DFT results

Compound & Space group & System & Theory & Result \\
\hline
orthorhombic CZSiS & Pmn2_1, no. 31 & - & an independent-particle absorption spectrum (r2SCAN+rVV10, shifted to HSE06's gap) & theoretical absorption onset relative to the band gap 0.28 eV; birefringence (λ = 589 nm) 0.092; refractive index n (λ = 589 nm) 2.64 \\
tetragonal Cd4BeTe5 & I-4, no. 82 & gap: HSE06, wavelength: 589, thickness: 30 & an independent-particle absorption spectrum (r2SCAN, shifted to HSE06's gap) & theoretical absorption onset relative to the band gap 0.04 eV; refractive index n (λ = 589 nm) 3.06; birefringence (λ = 589 nm) 0.021 \\
trigonal Rb2AgRhBr6 & P-3m1, no. 164 & - & an independent-particle absorption spectrum (r2SCAN+rVV10, shifted to HSE06's gap) & theoretical absorption onset relative to the band gap 0.19 eV; birefringence (λ = 589 nm) 0.032; refractive index n (λ = 589 nm) 2.15 \\
tetragonal BaMgPF & P4/nmm, no. 129 & gap: HSE06, wavelength: 415, thickness: 500 & an independent-particle absorption spectrum (r2SCAN, shifted to HSE06's gap) & theoretical absorption onset relative to the band gap 0.68 eV; refractive index n (λ = 415 nm) 2.77; birefringence (λ = 415 nm) 0.155 \\